Calculated properties

Crystal  Space group  Method  Ce site magnetic moment without the 4f moments on Dy [μB]
Rb2Ce2DyS6  C2/m  r2SCAN+rVV10  0.56